Calculated properties

formula	symmetry	functional	result
Li3Dy3Si2Ge	P-62m	MACE-MPA-0 (machine-learned potential)	unit cell volume (9 atoms) 180.9 Å³
BiHgO2I	P4mm	r2SCAN+D4	unit cell volume (Z = 1) 116.6 Å³; volume per atom 23.33 Å³
NaKCs2Te2	Cmcm	r2SCAN	unit cell volume 1137 Å³; number of atoms in the cell 24; volume per atom 47.37 Å³
CuGaPCl	R3m	SevenNet-l3i5+D3(BJ) (machine-learned potential)	unit cell volume (hexagonal axes, 12 atoms) 235.5 Å³
β-quartz SiO2	-	r2SCAN+rVV10	unit cell volume (9 atoms) 122.4 Å³
YPt2Si	Pnma	r2SCAN	unit cell volume (Z = 4) 279.1 Å³
Tl2PdBr6	Fm-3m	HSE06	unit cell volume 1137 Å³; number of formula units Z 4
InPd2La3Mg3	P-62m	r2SCAN	unit cell volume 227.2 Å³; number of formula units Z 1
FeB-type LaSi	-	HSE06	unit cell volume 204.9 Å³; number of formula units Z 4; volume per atom 25.61 Å³
In3Rh2La2	C2/m	r2SCAN	unit cell volume 328.3 Å³; number of formula units Z 2
AuNbHf2	P4/mmm	r2SCAN	unit cell volume 77.92 Å³; number of formula units Z 1
C9H9Cl2N3O3S	P-1	r2SCAN+rVV10	unit cell volume (Z = 2) 589.7 Å³